Computed values

GaAl<sub>3</sub>CoRuSc<sub>3</sub> (P-6) by DFT (LDA) (remark: doubtful: it includes the strain energy of another functional's geometry) => mixing energy relative to Sc<sub>3</sub>RuCoGa<sub>4</sub> and Sc<sub>3</sub>RuCoAl<sub>4</sub> in the P-6 structure -34.47 meV per atom